[r²SCAN] NaHF2 [R-3m]: high-frequency edge of the phonon DOS = 2125 cm⁻¹, maximum longitudinal phonon frequency at the Gamma point = 2123 cm⁻¹, average phonon wavenumber = 507 cm⁻¹, Debye characteristic temperature from the first moment of the phonon spectrum = 973 K, largest gap in the vibrational density of states (VDOS) = 531 cm⁻¹, zero-point vibrational energy (ZPVE) = 94.3 meV/atom
[r2SCAN+U+rVV10] PdMn2O6 [C2/m]: high-frequency edge of the phonon DOS = 677 cm⁻¹, maximum longitudinal phonon frequency at the Gamma point = 670 cm⁻¹, average phonon wavenumber = 436 cm⁻¹, Debye characteristic temperature from the first moment of the phonon spectrum = 836 K, largest gap in the vibrational density of states (VDOS) = 22 cm⁻¹, zero-point vibrational energy (ZPVE) = 81.1 meV/atom
[r²SCAN] tetragonal zircon VBiO4: high-frequency edge of the phonon DOS = 930 cm⁻¹, maximum longitudinal phonon frequency at the Gamma point = 929 cm⁻¹, average phonon wavenumber = 342 cm⁻¹, Debye characteristic temperature from the first moment of the phonon spectrum = 655 K, largest gap in the vibrational density of states (VDOS) = 279 cm⁻¹, zero-point vibrational energy (ZPVE) = 63.5 meV/atom
[r2SCAN+rVV10] V4S9Br4 [P4/nmm]: high-frequency edge of the phonon DOS = 581 cm⁻¹, average phonon wavenumber = 234 cm⁻¹, Debye characteristic temperature from the first moment of the phonon spectrum = 450 K, largest gap in the vibrational density of states (VDOS) = 181 cm⁻¹, zero-point vibrational energy (ZPVE) = 43.6 meV/atom, constant-volume specific heat (Cv, 298 K) = 0.459 J/(g K)